formula & space group & functional & cell volume [Å³] & number of atoms in the cell \\
\hline
monoclinic AuMn$_{2}$LaTe$_{2}$O$_{12}$ & C2/c & r2SCAN+U & 929.5 & 72 \\